DFT results

DFT (PBEsol) run on rocksalt lead monoselenide finished: Voigt-Reuss-Hill Poisson ratio ν_VRH = 0.268, longitudinal wave speed c_L in a polycrystal = 3.337 km/s, v_t (polycrystal) = 1.878 km/s, θ_D from elastic constants = 203.8 K; vs experiment: Poisson's ratio = 0.27 (polycrystal), longitudinal speed of sound = 3200 m/s (300 K, ultrasonic pulse-echo), transverse speed of sound = 1750 m/s, or 1.75 km/s (300 K, ultrasonic pulse-echo), Debye temperature = 141 K (rock-salt)
HSEsol run on Y2GeCl2 [Pmmn] finished: magnetic moment per atom = 0.0 μB/atom
r2SCAN+U run on Mg3Mn4O8 [No. 166] finished: maximum local magnetic moment = 4.24 μB, saturation magnetization = 0.00 T, energy by which FM order is favored over the best competing order = -28 meV per magnetic atom
DFT (LDA) run on half-Heusler ScPdSb [No. 216], at 6 GPa finished: cell volume per atom = 19 Å3/atom
r2SCAN+U run on LaBiMoO6 [Pcca] finished: ρ = 6.83 g/cm3, energy relative to competing phases = 13 meV/atom
DFT (r2SCAN) run on cubic Mn2NiGa finished: ρ = 7.64 g/cm3, cohesive energy of the solid = 3.74 eV atom⁻¹, DOS at E_F = 0.49 per eV per atom
r2SCAN+rVV10 run on MgSiCl [No. 164] finished: ρ = 2.03 g/cm3, cohesive energy of the solid = 3.59 eV atom⁻¹
rev-vdW-DF2 run on K2ZrS3 [P21/m] finished: energy required to release solid S = 2.47 eV atom⁻¹, relative mass loss Δm/m_0 for the first S removal step = 6.0 %
DFT (PBE) run on Zr2TiMo3 [No. 166] finished: ρ = 7.80 g/cm3, energy relative to competing phases = -41 meV/atom, cohesive energy of the solid = 6.24 eV atom⁻¹, DOS at E_F = 0.79 per eV per atom
DFT (r2SCAN) run on LaPt2In [P63/mmc] finished: bulk modulus K = 106 GPa
DFT (PBEsol) run on Mo2AsP [P-6m2] finished: N(E) within ~0.2 eV of E_F = 0.431 states/eV per atom, average Fermi velocity = 5.707 10⁵ m/s, Voigt–Reuss–Hill shear modulus = 128.8 GPa, VRH Young's modulus = 323.3 GPa, elastic constant C11 = 325.8 GPa, elastic constant C12 = 125.0 GPa
DFT (r2SCAN) run on BaCd2GeSi [No. 107] finished: E_f = -0.4 eV atom⁻¹
DFT (PBEsol) run on Na2HgO2 [No. 139], -3% biaxial strain in the (001) plane finished: bulk modulus K = 59 GPa
DFT (PBEsol) run on zincblende beryllium telluride, +3.6% biaxial strain in the (110) plane finished: lowest optical phonon frequency at Γ (imaginary shown as negative) = 420.0 1/cm, isotropic average of the lattice thermal conductivity tensor at 300 K = 54.02 W/m-K, mean κ_lat of the monoisotopic crystal at T = 300 K = 84.32 W/m-K
DFT (r2SCAN) run on Rb2PdAs2 [Cmcm] finished: ρ = 4.58 g/cm3, cohesive energy of the solid = 2.89 eV atom⁻¹
DFT (r2SCAN) run on Li3CuS2 [No. 72] finished: ρ = 2.79 g/cm3, energy relative to competing phases = 26 meV/atom, cohesive energy of the solid = 3.58 eV atom⁻¹
optB86b-vdW run on ZrSi2S6 [No. 21] finished: ρ = 2.48 g/cm3, energy relative to competing phases = 160 meV/atom
r2SCAN+rVV10 run on Ba2MgBiN [No. 123] finished: G = 31 GPa, tensile modulus = 76 GPa
r2SCANh run on LaY2GaO6 [Cmc21] finished: calculated VBM–CBM gap = 5.3 eV
MACE-MPA-0 (machine-learned potential) run on In2PAs [No. 166] finished: lowest optical phonon frequency at Γ (imaginary shown as negative) = 61.63 1/cm
GLLB-SC run on Tl2ClI [Amm2], -4.5% uniaxial strain along [100], other dimensions held finished: calculated E_g^dir = 2.907 eV
DFT (r2SCAN) run on TlGaF6 [No. 148] finished: hole effective mass in the heaviest direction = 4.87 m_0, splitting between the top two valence bands at the VBM = 0.10 eV, closest approach in energy of the next band to the lowest conduction band in the vicinity of the CBM = 5.00 eV, minimum energy spacing between the highest and second-highest valence bands near the band edge = 0.04 eV
r2SCAN+rVV10 run on Pb2GeI2Cl4 [No. 139] finished: magnetic moment per atom = 0.0 μB/atom
DFT (PBEsol) run on Hf3ZrC4 [No. 221] finished: E_f = -1.0 eV atom⁻¹
RPBE run on Heusler MnCo2Si finished: N(E) within ~0.4 eV of E_F = 0.346 states/eV per atom, spin polarization around the Fermi energy = 68.98 %, maximum atom-resolved spin moment = 2.882 μB; vs experiment: ordered moment = 3.57 μB (Heusler, for Mn)
hybrid DFT (HSE06) run on LiAgF4 [No. 14] finished: calculated minimum direct energy gap = 3.40 eV
DFT (r2SCAN) run on BiMnTaO6 [No. 149] finished: maximum local magnetic moment = 2.51 μB, saturation magnetization = 0.00 T, energy by which FM order is favored over the best competing order = -4 meV per magnetic atom
DFT (PBEsol) run on In [I4/mmm] (remark: doubtful: the cell's symmetry or starting geometry may have kept it from a lower structure) finished: unit-cell edge length a = 3.376 Å, c = 4.491 Å, mean NN distance = 3.277 Å, distance from indium to the closest atom in its first coordination shell = 3.277 Å, largest In–ligand distance in the first coordination shell = 3.376 Å; vs experiment: a = 3.253, c = 4.947 Å (In type, tI2, 298 K)
DFT (r2SCAN) run on EuGaAlS4 [No. 40] (remark: the magnetic order is undecided) finished: maximum local magnetic moment = 6.89 μB, saturation magnetization = 0.50 T, energy by which FM order is favored over the best competing order = 0.0 meV per magnetic atom
an optimally tuned hybrid (PBE-based, with a spin-orbit correction) run on BaCS3 [Pnma] finished: min. direct gap minus E_g (optimally tuned hybrid DFT) = 0.03 eV
DFT (r2SCAN) run on PdGeSe [No. 29] finished: cell volume per atom = 19 Å3/atom
r2SCAN with the coupling to phonons run on Mo2Al3B10 [No. 191] finished: r2SCAN Sommerfeld coefficient = 19.03 mJ/(mol K²)